[HSE06] Ba2BiTaO6 (C2/m), Sn at the Bi position (Sn_Bi) (remark: The perfect crystal gains by a distortion that a defect or a carrier set off in another calculation, so it is probably unstable at 0 K, and these numbers are for the undistorted form): (+1/−1) level relative to the valence band maximum = 2.48 eV, (+1/−1) level's depth below the conduction band minimum = 1.05 eV
[GW (G0W0@HSE06)] bcc SF6 (Im-3m), at 4 GPa: calculated energy band gap = 13.4 eV
[r2SCAN] Sr8In2Sn (C2/m): slope of ln(magnetic moment) vs. ln(volume) = 0.83, modulus of hydrostatic compression = 19.4 GPa
[r²SCAN+rVV10] ordered Hg0.2Cd0.8Te (R3m), Mg in an interstitial position (Mg_i): total magnetic moment of the cell with one extra Mg atom relative to the pristine cell = 0.00 Bohr magnetons
[r2SCAN] SrTl2 (P63/mmc): C11 = 65.5 GPa, C12 = 35.1 GPa, C13 = 15.4 GPa, C33 = 49.5 GPa, C44 = 27.9 GPa
[r2SCAN] MgBeSe2 (I-42d): frequency of the highest phonon mode = 513 cm⁻¹, frequency of the uppermost LO branch as q → 0 = 510 cm⁻¹, average phonon frequency = 249 cm⁻¹, Debye temperature from the mean phonon frequency = 477 K, maximum phonon gap width Δω_max = 83 cm⁻¹, zero-point energy = 46.3 meV per atom
[r2SCAN] Y2Pt2In (Cmmm): plasma frequency = 4.19 eV, rms Fermi velocity ⟨v_F²⟩^(1/2) = 5.64 ×10⁵ m/s, ρ·λ = 17.0 ×10⁻¹⁶ Ω m², minimum plasma energy ħω_p = 3.22 eV, plasma frequency along the direction where it is highest = 5.02 eV, ρλ along the most favorable axis = 12.5 ×10⁻¹⁶ Ω m²
[r²SCAN+rVV10] Na2TcBr6 (P21/c): V/N = 27 Å³ per atom
[r²SCAN+U] TlBa2Cu2CmO7 (Pmm2): largest sphere-integrated spin magnetic moment = 6.49 Bohr magnetons
[r²SCAN+U] Ca2ZnFeO6 (R-3): slope of ln(magnetic moment) vs. ln(volume) = 0.88, modulus of hydrostatic compression = 146 GPa
[r2SCAN] (10-14) Ca3Ag2Al7 surface (R-3m): surface energy per unit area = 1.1 J/m2
[r2SCAN] Sc3GeC (Cmcm): EFG tensor eigenvalue Vzz for Ge = 11.0 ×10²¹ V/m², asymmetry parameter η of the Ge EFG tensor = 0.23, magnitude of the Ge quadrupole coupling constant = 52.1 MHz, frequency of the uppermost Ge NQR line = 8.64 MHz, EFG tensor eigenvalue Vzz for C = 0.25 ×10²¹ V/m², asymmetry parameter η of the C EFG tensor = 0.38
[PBEsol] MnPd4Cu3Ni (Fmm2), under 2 GPa: V/N = 13 Å³ per atom
[r²SCAN+rVV10] YRhBi2 (P4/nmm): Rh-projected spin moment magnitude from a calculation with spin-orbit coupling = 0.45 Bohr magnetons, net μ_spin (SOC) = 0.48 μB per formula unit
[r2SCAN] Y2Ni2Ag (P4/mbm): resistivity–mean free path product along the worst axis = 16.7 ×10⁻¹⁶ Ω m²
[HSE06] GaSb(100) covered by ZnTe(100), fit 2: VBM of ZnTe relative to GaSb = -0.51 eV; vs measured: the interface of GaSb with ZnTe: valence band offset 0.34 eV (in size, crystalline ZnTe on GaSb(110), photoemission)
[r²SCAN+rVV10] Hg2OI (C2/c), 300 K: phonon frequency below which 50% of the heat is carried for a grain size of 100 nm = 42 cm⁻¹, phonon frequency below which 90% of the heat is carried for a grain size of 100 nm = 183 cm⁻¹
[GW (G0W0@HSE06)] pyrochlore Ca2Ta2O7, Zn at the Ca position (Zn_Ca), 1-in-8 replacement: calculated widest gap in the density of states around EF = 4.870 eV, calculated occupied-unoccupied gap = 4.870 eV
[r²SCAN+U] MnInF5 (C2/c): distance to the convex hull = 39 meV per atom, density = 4.25 g cm⁻³
[r2SCAN] Zn2Ga5Al5 (C2/m): ε2 at 0.5 eV excluding the intraband (Drude) term = 243, ε2 at 0.75 eV excluding the intraband (Drude) term = 119, ε2 at 1 eV excluding the intraband (Drude) term = 71, ε2 at 1.25 eV excluding the intraband (Drude) term = 46, ε2 at 1.5 eV excluding the intraband (Drude) term = 37, ε2 at 2 eV excluding the intraband (Drude) term = 28
[HSE06] HoN (Fm-3m), electrons: Seebeck coefficient (1e+18 cm⁻³ doping, 600 K) = -518 uV/K, Seebeck coefficient (1e+19 cm⁻³ doping, 600 K) = -322 uV/K, Seebeck coefficient (1e+20 cm⁻³ doping, 600 K) = -143 uV/K
[r2SCAN] Y4AgIn (P4/mmm): mean atoms-in-molecules (AIM) basin volume for Y = 23.1 Å³, mean atoms-in-molecules (AIM) basin volume for Ag = 33.1 Å³, mean atoms-in-molecules (AIM) basin volume for In = 37.1 Å³
[r²SCAN+D4] HgV2O6 (C2/m): pressure dependence of the mean index of refraction d⟨n⟩/dP = 46.44 10⁻³ per GPa, maximum stress-optic coefficient = 41.4 per TPa, largest longitudinal-mode acousto-optic figure of merit = 231.16 10⁻¹⁵ s³/kg, largest Brillouin scattering figure of merit n⁷p²/ρv = 2720.8 10⁻⁹ m² s/kg
[r2SCAN] CoCd2 (Fddd) (remark: doubtful: it includes the strain energy of another functional's geometry): formation enthalpy = 0.2 eV/atom
[r²SCAN+rVV10] Ca(OH)2(0001) grown on TiC(100) (remark: an idealized interface; this method failed its lab check): inverse interface capacitance (electronic and ionic response) = -4.8 m²/F, interface contribution to EOT (relaxed ions) = -1.7 Å
[evGW0@r²SCAN] KRhSe2 (R-3m), on the lattice of RbRhSe2: calculated energy band gap = 1.5 eV
[r²SCAN+rVV10] glassy lanthanum titanium hafnium oxide (La0.38Ti0.33Hf0.29O1.81) (remark: a learned potential made the glass; this method failed its lab check; its conductivities tend to be low): harmonic (Allen-Feldman) thermal conductivity at 100 K = 0.390 W m⁻¹ K⁻¹, harmonic (Allen-Feldman) thermal conductivity at 150 K = 0.534 W m⁻¹ K⁻¹, harmonic (Allen-Feldman) thermal conductivity at 200 K = 0.642 W m⁻¹ K⁻¹, harmonic (Allen-Feldman) thermal conductivity at 250 K = 0.719 W m⁻¹ K⁻¹, harmonic (Allen-Feldman) thermal conductivity at 400 K = 0.841 W m⁻¹ K⁻¹, harmonic (Allen-Feldman) thermal conductivity at 500 K = 0.879 W m⁻¹ K⁻¹
[r²SCAN+rVV10] Pbcn W2C(101) on P-3m1 HfS2(0001) (remark: this method failed a lab check: work of separation): work per unit area to separate the interface into two free surfaces = 1.86 J/m2
[r²SCAN+U shifted to the HSE06 gap] Sr2YMoO6 (C2/m): RI at 589 nm (vibration direction 23° from b) = 2.19, refractive index at 589 nm in a direction 35° from the a axis = 2.20, index of refraction at 589 nm for light polarized 62° from the c-axis = 2.27
[DD-RSH-CAM] YIrF6 (R-3), F vacancy: (+1/0) level relative to the valence band maximum = 3.20 eV, (+1/0) level's depth below the conduction band minimum = 5.11 eV, (0/−1) level relative to the valence band maximum = 5.22 eV, (0/−1) level's depth below the conduction band minimum = 3.08 eV
[r2SCAN] CaYPt2 (Pmn21): formation enthalpy = -1.2 eV/atom
[r²SCAN+rVV10] (102) ordered BeGe0.5Si0.5N2 surface (I-4) (remark: may be polar): surface energy per unit area = 2.9 J/m2